PuMg2Ni2 (Pmmn); r²SCAN; magnetic moment: 0.00 μB/formula unit
Ni2MgCu2O5 (No. 12); r²SCAN; net moment per formula unit: 0.00 μB
TaUCe2N6 (No. 14); r²SCAN; magnetic moment: 1.0 μB per formula unit
NaTa11B4Bi2 (No. 47); r²SCAN; net magnetic moment: 0.00 μB/formula unit
In2BaO4 (No. 14); r²SCAN; total magnetic moment per formula unit: 0.00 μB
Al3ZnPt4Ce2 (No. 115); PBEsol+SOC (remark: another spin order may be lower); magnetic moment: 1.29 μB per formula unit
manganese aluminum (No. 63); r²SCAN (remark: another spin order may be lower); total magnetic moment per formula unit: 3.13 μB
Hf7N7Te3 (No. 187); PBEsol; magnetic moment: 0.00 μB/formula unit
Co3CdO4 (No. 160); r²SCAN (remark: not the ground state); total magnetic moment per formula unit: 9.01 μB
ferric niobate (No. 22); PBE+U; total moment μ_tot: 0.00 μB per formula unit
VCrSb2 (No. 164); PBEsol (remark: another spin order may be lower); net magnetic moment: 4.01 μB/formula unit
BeMgSi2As4 (No. 82); r²SCAN; total magnetic moment per formula unit: 0.00 μB
Mn2Mg2S3Se (No. 166); PBEsol (remark: not the ground state); total spin moment per formula unit: 9.38 μB
CoNiFe (Imm2); GAM; total magnetic moment per formula unit: 5.27 μB
Fe4CaO7 (No. 147); r2SCAN+U; total spin moment: 1.67 μB/formula unit
CrCdSi4O10 (No. 130); vdW-DF-cx (remark: another spin order may be lower); total spin moment: 4.0 μB per formula unit